Calculations on Na2Cu2TiTe4 (space group C2/m) with MACE-MPA-0 (machine-learned potential) yield a unit-cell volume of 448.7 Å³ and a number of atoms in the cell of 18. Calculations on CoPdZnO4 (space group Imma) with PET-OMat-S (machine-learned potential) yield a unit cell volume of 303.0 Å³, a number of formula units Z of 4 and a volume per atom of 10.82 Å³.